Computed values

PBEsol gives beta-Ti a cell volume V (2 atoms) of 33.04 Å³ and a volume per atom of 16.52 Å³.